Computed values

crystal & symmetry & system & method & remark & result \\
\hline
Pd2CuGa & I4/mmm & (112) surface & GGA-PBEsol & - & E$_{vac}$ − E$_{F}$ 4.89 eV \\
intermetallic BaPb & Cmcm, No. 63 & - & r2SCAN + spin-orbit coupling & The undoped crystal's own electrons and holes change the coefficient by 10 μV/K or more up to 10²¹ per cm³ at 300 K, up to 10²¹ at 600 K and up to 10²¹ at 900 K, and the second set's often at heavier doping and lower temperature too. Those values, of which some even have their sign reversed, hang on the overlap, and on giving electrons and holes the same relaxation time. r2SCAN can close a real gap. HSE06 gives these bands no gap & intrinsic conductivity normalised by the relaxation time τ at 300 K 78 ×10¹⁸ per Ω m s; intrinsic conductivity normalised by the relaxation time τ at 600 K 78 ×10¹⁸ per Ω m s; intrinsic conductivity normalised by the relaxation time τ at 900 K 80 ×10¹⁸ per Ω m s \\
Hf$_{2}$ZnN (hafnium zinc nitride) & R$\bar{3}$m, No. 166 & -1.2% (0001) biaxial strain & r²SCAN & - & lowest zone-centre optic mode frequency (negative when imaginary) 113.0 cm-1 \\
Ta$_{2}$SbAsO$_{10}$ & P$\bar{4}$, No. 81 & - & r²SCAN & - & electron band mass 0.56 m_0 \\
CaGa$_{2}$Te$_{4}$ (calcium gallium telluride) & Cccm, No. 66 & temp. 600 K & r2SCAN+rVV10 & - & lattice thermal conductivity κ$_{L}$ 0.77 W m⁻¹ K⁻¹; κ$_{L}$ (isotopically pure) 0.77 W m⁻¹ K⁻¹; phonon thermal conductivity for a grain size of 100 nm 0.64 W m⁻¹ K⁻¹; lattice thermal diffusivity 0.58 mm²/s; volumetric heat capacity at constant volume 1.32 MJ/(m³ K); heat-capacity-weighted phonon–phonon linewidth in per cent of frequency 5.9 \\
Cu$_{2}$FeInTe$_{4}$ (copper iron indium telluride) & I$\bar{4}$, No. 82 & - & HSE & - & theoretical smallest valence-to-conduction band separation at the same k-point 0.87 eV \\
intermetallic Zn$_{2}$Ga$_{3}$ & C2/m, No. 12 & - & r²SCAN & elastically unstable & single-crystal elastic constant C11 61.8 GPa; single-crystal elastic constant C12 65.7 GPa; single-crystal elastic constant C13 47.4 GPa; single-crystal elastic constant C22 124 GPa; single-crystal elastic constant C23 47.8 GPa; single-crystal elastic constant C33 98.5 GPa \\
intermetallic Ni$_{5}$RuPt$_{6}$ & Immm, No. 71 & - & r²SCAN & - & shortest Ni–Pt bond length 2.61 Å; shortest Ni–Ru bond length 2.67 Å \\
CrZr$_{3}$Se$_{8}$ (chromium zirconium selenide) & R$\bar{3}$m, No. 166 & - & HSE & - & theoretical VBM–CBM gap 0.00 eV \\
Li$_{3}$WO$_{5}$H & P1, No. 1 & - & r²SCAN & - & magnetic moment 0.00 μB per atom \\
intermetallic Sc$_{3}$MgAu$_{2}$ & Pmc2$_{1}$, No. 26 & - & r²SCAN & - & bandwidth of hyperbolic dispersion 0.00 eV; interband ε$_{2}$ averaged over 800–2500 nm 35 \\
C7H9NO & Pc & - & r2SCAN+rVV10 & - & effective mass of holes in a direction inclined at 13° to [101] 6.9 m_0; effective mass of holes in a direction inclined at 7° to [10$\bar{1}$] 11 m_0; hole effective mass along b 30 m_0 \\
CeAm2O4 & Pbam & - & r2SCAN+U & - & abs(m$_{spin}$) on Ce (SOC) 0.92 μB; abs(m$_{spin}$) on Am (SOC) 5.49 μB; total spin magnetization with SOC 13.67 μB per formula unit \\
B1 LiF (100)/cubic LiBr (100) & - & - & r2SCAN+rVV10 with HSE06 band edges & - & barrier height for holes going from LiF to LiBr -3.86 eV; barrier height for electrons going from LiBr to LiF 1.85 eV \\
intermetallic Pd$_{12}$Ag$_{3}$Al & P4/mmm, No. 123 & - & r²SCAN & - & magnetic moment 0.00 μB per atom \\
intermetallic WMoSn & I4/mmm, No. 139 & - & r²SCAN & - & mean Bader atomic volume of tungsten 16.1 Å³; mean Bader atomic volume of molybdenum 16.2 Å³; mean Bader atomic volume of tin 23.8 Å³ \\
Ca$_{2}$BiVO$_{6}$ (calcium bismuth vanadium oxide) & Cmc2$_{1}$, No. 36 & N substituting for O (N$_{O}$), 4a position with (x, y, z) = (0, 0.05, 0.32) & r2SCAN with HSE06 band edges & - & zero-phonon line for electron capture in charge state 0 3.34 eV; Franck–Condon shift for electron capture at charge 0 1.07 eV; mean phonon energy E$_{ph}$ for capture of an electron by the 0 charge state 69 meV; HR factor S, lower limit (e⁻ capture, charge state 0) 15.4; PL peak position for radiative electron capture by the 0 charge state 2.28 eV \\
AgLaTeSe & P2$_{1}$/c, No. 14 & - & r2SCAN+rVV10 & - & G-modulus 25.2 GPa; modulus of elasticity in tension 66.1 GPa; Poisson's coefficient ν 0.31; calculated density 7.09 g/cc; K 56.7 GPa; universal anisotropy factor A$_{U}$ 0.55 \\
KLiLa$_{2}$Br$_{8}$ (potassium lithium lanthanum bromide) & P2/m, No. 10 & - & r2SCAN+rVV10 & - & electron band mass 42.00 m_0 \\
TeO$_{2}$ & Fdd2, No. 43 & Sn substituting for Te (Sn$_{Te}$) & r2SCAN with HSE06 band edges & further charges may be stable & E$_{ZPL}$ (hole capture, initial charge -1) 2.32 eV; Franck–Condon relaxation energy on hole trapping by the -1 charge state 1.29 eV; ⟨ħω⟩ (h⁺ capture, initial q = -1) 44 meV; Huang–Rhys factor (lower bound) for hole capture in the -1 charge state 29.5; classical activation barrier to radiationless hole capture at a centre of charge -1 0.21 eV; PL peak position for radiative hole capture by the -1 charge state 1.03 eV \\
Hf$_{3}$O$_{3}$N$_{2}$ & Cmc2$_{1}$, No. 36 & holes & HSE06 + spin-orbit coupling & - & maximum power factor divided by relaxation time at 300 K 15 ×10¹⁰ W/(m K² s); maximum power factor divided by relaxation time at 600 K 22 ×10¹⁰ W/(m K² s); maximum power factor divided by relaxation time at 900 K 23 ×10¹⁰ W/(m K² s) \\
C$_{5}$H$_{11}$NO$_{2}$ & P2$_{1}$/c, No. 14 & pressure: 6 GPa & LDA & doubtful & electron band mass 3.46 m_0 \\
C$_{20}$H$_{16}$FeN$_{6}$O$_{10}$ & P$\bar{1}$, No. 2 & - & r2SCAN+rVV10 & - & shortest Fe–O bond length 2.07 Å \\
CrFe2Rh & Pmm2 & - & r²SCAN & - & density of states at the Fermi level 0.89 per eV per atom \\
Hf(S$_{0.7405}$Te$_{0.2595}$)$_{2}$ & P$\bar{3}$m1, No. 164 & random mixed crystal & r2SCAN+rVV10 & - & atomic volume 25.3 Å³ per atom \\
intermetallic ScTa$_{5}$ & P$\bar{6}$2m, No. 189 & - & GGA-PBEsol & - & lowest zone-centre optic mode frequency (negative when imaginary) -50.43 cm-1 \\
intermetallic NbW$_{2}$Mo$_{9}$ & Immm, No. 71 & +0.75% (010) biaxial strain & AM05 & - & theoretical VBM–CBM gap 0.00 eV \\
BiAuOS & Cmme, No. 67 & - & LDA & - & lowest zone-centre optic mode frequency (negative when imaginary) 27.38 cm-1 \\
CsReOF6 & P21/c & - & r²SCAN & - & E$_{hull}$ 0.0 meV/atom; energy of cohesion 4.34 eV/atom; calculated density 4.86 g/cc; formation energy per atom including spin-orbit coupling -2.519 eV/atom \\
intermetallic CoPd$_{4}$ & I4/mmm, No. 139 & - & r²SCAN & - & slope of ln(magnetic moment) vs. ln(volume) -0.21; K 179 GPa \\
intermetallic Ca$_{3}$RhCu & Pmmn, No. 59 & - & r²SCAN & - & interband contribution to ε$_{2}$ at 0.5 eV 43; interband contribution to ε$_{2}$ at 0.75 eV 31; interband contribution to ε$_{2}$ at 1 eV 25; interband contribution to ε$_{2}$ at 1.25 eV 19; interband contribution to ε$_{2}$ at 1.5 eV 16; interband contribution to ε$_{2}$ at 2 eV 13 \\
CaGa$_{2}$Sb$_{2}$ (calcium gallium antimonide) & R$\bar{3}$m, No. 166 & - & r2SCAN+rVV10 & metallic, and in good metals electrons carry most of the heat & ratio of bulk modulus to shear modulus 1.62; longitudinal speed of sound 4.24 km/s; sound velocity v$_{T}$ (shear mode) 2.47 km/s; average sound speed v$_{avg}$ 2.74 km/s; θ$_{D}$ 270 K; minimal lattice thermal conductivity (k$_{min}$) 0.56 W m⁻¹ K⁻¹ \\